{"compound": "Ga2ZrTiSe2", "space_group": "P4mm", "method": "r2SCAN+rVV10", "conventional cell volume [Å³]": 108.4, "number of formula units Z": 1, "volume per atom [Å³]": 18.07}
{"compound": "Gd4Ni3", "space_group": "I-43d", "method": "DFT (PBE)", "unit cell volume (Z = 4) [Å³]": 630.3}
{"compound": "YCo2Ge4", "space_group": "Pnma", "method": "r2SCAN meta-GGA", "volume of the conventional unit cell (Z = 4) [Å³]": 434.3}
{"compound": "Au8Pb2Sb", "space_group": "C2/m", "method": "r2SCAN meta-GGA", "cell volume V (22 atoms) [Å³]": 467.7}
{"compound": "Li3MgRu4Zn4", "space_group": "Cm", "method": "SevenNet-l3i5 (machine-learned potential)", "cell volume V [Å³]": 317.4, "number of atoms in the cell": 24, "volume per atom [Å³]": 13.23}
{"compound": "stannite Cu2HgGeTe4", "space_group": "I-42m", "method": "r2SCAN+rVV10", "cell volume [Å³]": 450.9, "number of atoms in the cell": 16}
{"compound": "diamond-cubic Ge", "method": "DFT-LDA", "volume of the conventional unit cell (8 atoms) [Å³]": 178.1}
{"compound": "TaPt5", "space_group": "C2/m", "method": "r2SCAN meta-GGA", "cell volume V [Å³]": 186.2, "number of formula units Z": 2, "volume per atom [Å³]": 15.52}